First-principles data

Compound	Symmetry	Method	Density of states within about 0.2 eV of the Fermi energy [states/eV per atom]	G_VRH [GPa]	Aggregate Young's modulus Y (VRH) [GPa]	Elastic constant C11 [GPa]	Elastic constant C12 [GPa]	Elastic constant C13 [GPa]
V2Ru	P-3m1	HSE06	0.306	120.6	314.9	420.6	181.0	208.2